First-principles data

With r2SCAN meta-GGA, we obtain for cubic ZrCs₂I₆ (Fm-3m) a lattice constant a of 11.82 Å. Measurements on it find a = 11.613 Å (K2PtCl6 type).
Calculations on YScAlN3 (Imm2) with DFT (PBE) yield a lowest optical phonon at the zone centre (negative if imaginary) of -231.8 cm⁻¹.
Calculations on L12 Cu₃Pt with PET-OMAD-S (machine-learned potential) yield a shear modulus (Hill average) of 59.75 GPa, a Young's modulus (Hill average) of 161.8 GPa, an elastic constant C11 of 226.7 GPa, an elastic constant C12 of 163.6 GPa, an elastic constant C44 of 91.42 GPa and a highest zone-centre vibration of the computed cell of 248.8 cm⁻¹.
Calculations on tetragonal Pt₂KB₂H (P4/mmm) with r2SCAN meta-GGA yield a density of 8.07 g/cm³, a cohesive energy of 4.78 eV/atom and a states at Fermi level of 0.04 per eV per atom.
Calculations on BaPb2As2 (R-3m) with r2SCAN+rVV10 yield an energy of formation of -0.70 eV per atom.
With MACE-MPA-0 (machine-learned potential), we obtain for monoclinic Ni₃PdTi₄Si₄ (Pm) a volume of 13.7 Å³ per atom.
Calculations on trigonal WTiN (P3m1) with r2SCAN meta-GGA (remark: without LO-TO splitting) yield a top optical phonon of 596 cm⁻¹.
With DFT (PBE), we obtain for the (010) surface of KPt (Cmcm) a surface energy of 0.17 J/m².